Calculated properties

TaVO4 (space group P2/c), (010) surface, ending in 2 O over V
functional: r²SCAN+U
perpendicular relaxation of the outermost oxygen atoms away from the slab's central plane: 0.00 Å

Mo6CdS8(10-11) (space group R-3, rhombohedral), top layer half a layer of Cd, then S
functional: r²SCAN
perpendicular relaxation of the outermost cadmium atoms away from the slab's central plane: -1.64 Å

DyMoB4 (space group Pbam), (010) surface, ending in B over B and Dy
functional: r²SCAN
perpendicular relaxation of the outermost boron atoms away from the slab's central plane: -0.17 Å

ZnB2O4 (space group C2/c), (110) surface, ending in O over B
functional: r²SCAN
perpendicular relaxation of the outermost oxygen atoms away from the slab's central plane: -0.05 Å

V2Pd3 (space group I4/mmm), (103) surface, ending in half a plane of Pd over V, Pd and Pd
functional: r²SCAN
perpendicular relaxation of the outermost palladium atoms away from the slab's central plane: -0.10 Å

L12 Ir3Sc(100), top layer half a layer of Ir, then ScIr
functional: r²SCAN
perpendicular relaxation of the outermost iridium atoms away from the slab's central plane: -0.26 Å

BiCs3O3(100) (space group P213, cubic), top layer O, then Cs, BiO and Cs2O
functional: r²SCAN+rVV10
perpendicular relaxation of the outermost oxygen atoms away from the slab's central plane: -0.33 Å

zircon-type YPO4(101), top layer Y, then 2 O
functional: r²SCAN
perpendicular relaxation of the outermost yttrium atoms away from the slab's central plane: -0.28 Å

Pd4Sb (space group I4/m), (101) surface, ending in Pd over Pd and Sb
functional: r²SCAN
perpendicular relaxation of the outermost palladium atoms away from the slab's central plane: -0.19 Å

SnCa2O2S2(20-1) (space group C2/m, monoclinic), top layer Ca, then O
functional: r²SCAN
perpendicular relaxation of the outermost calcium atoms away from the slab's central plane: -0.49 Å

ordered Hf0.8Zr0.2N(100) (space group I4/m, tetragonal), top layer half a layer of ZrN, then HfN
functional: r²SCAN
perpendicular relaxation of the outermost zirconium atoms away from the slab's central plane: -0.15 Å
perpendicular relaxation of the outermost nitrogen atoms away from the slab's central plane: -0.04 Å

AlGaSbAs(11-20) (space group R3m, rhombohedral), top layer AlGaSbAs, then AlGaSbAs
functional: r²SCAN+rVV10
perpendicular relaxation of the outermost antimony atoms away from the slab's central plane: 0.46 Å
perpendicular relaxation of the outermost aluminum atoms away from the slab's central plane: -0.40 Å
perpendicular relaxation of the outermost arsenic atoms away from the slab's central plane: -0.01 Å
perpendicular relaxation of the outermost gallium atoms away from the slab's central plane: -0.61 Å

Mn3Cs2Te4(001) (space group Ibam, orthorhombic), top layer half a layer of Cs, then 2 Te
functional: r²SCAN+rVV10
perpendicular relaxation of the outermost cesium atoms away from the slab's central plane: -0.42 Å

Ni2GaO4 (space group Fd-3m), (110) surface, ending in half a plane of O over half a plane of NiO and NiGaO2
functional: r²SCAN
perpendicular relaxation of the outermost oxygen atoms away from the slab's central plane: -0.10 Å

RhV(100) (space group Cmmm, orthorhombic), top layer half a layer of Rh, then V
functional: r²SCAN
perpendicular relaxation of the outermost rhodium atoms away from the slab's central plane: -0.17 Å

ordered ScSe0.75S0.25(110) (space group Cmmm, orthorhombic), top layer half a layer of Se, then 2 Sc
functional: r²SCAN
perpendicular relaxation of the outermost selenium atoms away from the slab's central plane: -0.03 Å